DFT results

With DFT (PBEsol), we obtain for MoSc2C2 [C2/c, no. 15] a lowest optical phonon at the zone centre (negative if imaginary) of 152.0 cm⁻¹, an electron-phonon coupling constant λ of 0.338 and an electrons' mean free path at 300 K of 5.080 nm.
Calculations on Sn2ZrS2Se4 [P3m1, no. 156] (uniaxial [0001] strain of -2.4%) with rVV10 yield a lowest optical phonon at the zone centre (negative if imaginary) of 22.80 cm⁻¹.